DFT results

* Cd4 S3 Se1 in Cm: optB88-vdW unit cell volume 434.7 Å³, number of formula units Z 2
* Ir2 Ni2 Ru3 in R-3m: PBEsol unit cell volume (hexagonal axes, 21 atoms) 270.4 Å³, volume per atom 12.88 Å³
* Ge1 Hf2 O6 Zn1 in R3: MACE-MPA-0 (machine-learned potential) unit cell volume (hexagonal axes, Z = 3) 385.6 Å³
* orthorhombic ZnSnN2 in Pna21: PBE unit cell volume 222.5 Å³, number of atoms in the cell 16
* Sb2OS2 in Cmc21: r2SCAN unit cell volume (Z = 4) 444.2 Å³
* Mg3 S4 Se2 Sn3 in P3m1: PET-OMat-S (machine-learned potential) unit cell volume (12 atoms) 267.0 Å³
* Cs7 K1 P1 Pd1 in Pm: r2SCAN unit cell volume 1740 Å³, number of formula units Z 2
* Cd1 In1 Pd1 Pt1 in Pmmm: PBEsol unit cell volume (Z = 1) 67.45 Å³, volume per atom 16.86 Å³
* LiNbO3-type MgTiO3 in R3c: r2SCAN+rVV10 unit cell volume (hexagonal axes) 303.6 Å³, number of atoms in the cell 30
* rhombohedral Sb2Te3: LDA unit cell volume (hexagonal axes, Z = 3) 463.4 Å³, volume per atom 30.89 Å³
* H3ScO3 in P21/c: PET-OMat-S+D3(BJ) (machine-learned potential) unit cell volume (28 atoms) 250.0 Å³
* Co1 Si1 Ti1 in Pnma: PBEsol unit cell volume (Z = 4) 151.3 Å³
* Al2 O6 Sc1 Y1 in I-42m: PBEsol unit cell volume 192.9 Å³, number of formula units Z 2, volume per atom 9.647 Å³
* MgO in Pm-3n: MACE-MPA-0+D3(BJ) (machine-learned potential) unit cell volume 174.6 Å³, number of formula units Z 6
* Ca1 S4 Sr1 in C2/m: PBEsol unit cell volume 289.3 Å³, number of formula units Z 2
* Cu1 Mg1 O4 Zn2 in Pm: PBEsol unit cell volume 93.90 Å³, number of atoms in the cell 8, volume per atom 11.74 Å³